Simulation summary

With TASK, we obtain for monoclinic AgInSeS [Cc] a theoretical excess of the least direct gap over the band gap in TASK of 0.00 eV.
Calculations on orthorhombic SrMgGe [Pnma] with TASK yield a theoretical excess of the least direct gap over the band gap in TASK of 0.00 eV.
With TASK, we obtain for monoclinic Ca2Sn3O8 [C2/m] a theoretical excess of the least direct gap over the band gap in TASK of 0.27 eV.